First-principles data

RbScS2 [R-3m]; r2SCAN+rVV10; volume of the conventional unit cell (hexagonal axes, Z = 3): 288.1 Å³
Ta2NbWAg2 [Cmmm]; r²SCAN; volume of the conventional unit cell (12 atoms): 210.5 Å³
TaTi3N4 [Pmm2]; SevenNet-0 (machine-learned potential); volume of the conventional unit cell: 81.40 Å³; number of formula units Z: 1; volume per atom: 10.17 Å³
trigonal B₂CTe [P3m1, #156]; rev-vdW-DF2; volume of the conventional unit cell: 50.77 Å³; number of formula units Z: 1